TiO2 (P3121) by DFT-r2SCAN => quadrupole coupling size (O) 1.07 MHz, highest NQR line (O) 0.319 MHz
Y2Ti2O5S2 (I4/mmm), at a temperature of 300 K by DFT-r2SCAN => lattice thermal conductivity (a) 9.0 W/(m K), lattice thermal conductivity (b) 9.0 W/(m K), lattice thermal conductivity (c) 3.7 W/(m K)
Hg4CdAs2I4 (P21) by r2SCAN+rVV10 => elastic constant (C11) 34.4 GPa, elastic constant (C12) 21.0 GPa, elastic constant (C13) 27.9 GPa, elastic constant (C22) 36.5 GPa, elastic constant (C23) 24.8 GPa, elastic constant (C33) 45.5 GPa
K2BiSbO4 (C2) by DFT (LDA) => mean electron effective mass 0.65 electron masses
Rb3Al2GaBi3H3 (R3), +3% uniaxial strain along [1-100] by DFT-HSE06 => lowest optical phonon at the zone centre (negative if imaginary) 45.78 cm⁻¹
Ba4BiTe2Br (I4/mmm) by DFT-HSE06 => theoretical least direct gap 1.04 eV, theoretical band gap with spin-orbit coupling 0.57 eV, theoretical least direct gap with spin-orbit coupling 0.57 eV
Ba2Pt6GaP (R-3m) by DFT-r2SCAN (remark: metallic, and in good metals electrons carry most of the heat) => bulk over shear modulus 3.93, longitudinal sound speed 3.64 km/s, transverse sound speed 1.59 km/s, mean sound speed 1.79 km/s, Debye temperature 193 K, minimum lattice thermal conductivity 0.50 W/(m K)
Cd2Pt3O8 (R-3m) by r2SCAN shifted to the HSE06 gap => onset of direct absorption at 1 per μm 3.38 eV, theoretical onset above band gap 0.06 eV, onset of direct absorption at 10 per μm 3.79 eV, direct absorption at 589 nm 0.00 per μm, efficiency of an ideal solar cell 0.5 μm thick by direct absorption 1.7 %
BiVO3F (P21/c) by r2SCAN+U => mean electron effective mass 6.10 electron masses
Cs2RuCl4F2 (I4/mmm) by r2SCAN+rVV10 => Neel temperature 0.64 K, mean field temperature 1.7 K, Curie Weiss temperature -4.4 K, magnon bandwidth 0.79 meV, fastest magnon speed 0.59 km/s
Li4SnSe4 (Pnma) by r2SCAN shifted to the HSE06 gap => theoretical onset above band gap 0.11 eV, onset of direct absorption at 10 per μm 2.89 eV, direct absorption at 589 nm 0.00 per μm, efficiency of an ideal solar cell 0.5 μm thick by direct absorption 8.1 %
LiPbRhF6 (P-31c) by DFT-r2SCAN => theoretical band gap 2.31 eV
Mg2ZrIn5 (I4/mmm) by DFT-r2SCAN => mean Bader charge (Mg) 1.31 e, mean Bader charge (Zr) 1.18 e, mean Bader charge (In) -0.76 e
InGaAs2O8 (P-1) by DFT-r2SCAN => lowest optical phonon at the zone centre (negative if imaginary) 108.6 cm⁻¹
BaSc2S4 (Pnma) by DFT-r2SCAN => rms displacement along one axis at 298 K (Ba) 0.089 Å, rms displacement along one axis at 298 K (Sc) 0.085 Å, rms displacement along one axis at 298 K (S) 0.086 Å
Hf3V8Mo (R3m) by DFT-r2SCAN => net spin moment (with spin-orbit coupling) 3.09 μB per formula unit
1T-TiTe2 (P-3m1), Ge substituting for Ti, 5.56% Ge by rVV10 => density of states within about 0.4 eV of the Fermi level 0.524 states/eV per atom
Ga2Te5 (I4/m) by HSE06 + SOC => undoped Seebeck coefficient (a, 900 K) 26 μV/K, undoped Seebeck coefficient (c, 900 K) -742 μV/K
Pt2Te2Se (R-3m) by r2SCAN+rVV10 => mean Bader charge (Pt) -0.28 e, mean Bader charge (Te) 0.38 e, mean Bader charge (Se) -0.19 e
Sc3Ir5B2 (P4/mbm) by DFT-r2SCAN => electrons per atom (filled shells, Sc 3d) 1.9, band centre from the Fermi level (filled shells, Sc 3d) -2.77 eV, electrons per atom (filled shells, Ir 5d) 7.9, band centre from the Fermi level (filled shells, Ir 5d) -3.49 eV, electrons per atom (filled shells, B 2p) 2.6, band centre from the Fermi level (filled shells, B 2p) -5.32 eV
CuP2 (Pna21) by DFT-r2SCAN => nearest neighbours (P–P) 2.18 Å, nearest neighbours (Cu–P) 2.25 Å
KMg3(CO3)4 (R32) by DFT-r2SCAN => field gradient Vzz (K) -2.11 ×10²¹ V/m², field gradient's asymmetry (K) 0.00, quadrupole coupling size (K) 3.08 MHz, highest NQR line (K) 1.54 MHz, field gradient Vzz (Mg) 0.95 ×10²¹ V/m², field gradient's asymmetry (Mg) 0.18
Zr2AuAg (Pmm2), with the lattice vectors of Zr2AuZn by r2SCAN+rVV10 => density of states within about 0.2 eV of the Fermi level 1.023 states/eV per atom, mean Fermi velocity 3.239 10⁵ m/s
CaClI (C2/m), ε_[001] = +1.5%, uniaxial by G0W0+BSE (remark: doubtful: the step to a band edge, which was taken from another method's bands, may not hold here) => energy of the lowest bright exciton 5.670 eV
PtAu (R-3m) by DFT-r2SCAN => mean interband ε2 from 800 to 2500 nm 52
Hg5GaP2O (P21/c) by r2SCAN+rVV10 => net magnetic moment 0.00 μB per atom
Ti2SnC MAX phase by DFT-r2SCAN => highest phonon energy 77 meV
Ba2MgF6 (P-3m1) by DFT-r2SCAN => volume 14.3 Å³ per atom
Zr3SbSe8 (R-3m) by r2SCAN+rVV10 => states at the Fermi level 0.19 per eV per atom
CdCoOS (P4/nmm), (1 0 1) slab, 10.2 Å thick film by DFT (LDA) (remark: doubtful: it includes the strain energy of another functional's geometry) => surface energy 1.20 J/m²
TiPdIn (P63/mmc) by DFT-r2SCAN => states at the Fermi level 0.61 per eV per atom
Y2Fe2Si2B (C2/m) by DFT-r2SCAN => elastic constant (C46) -8.2 GPa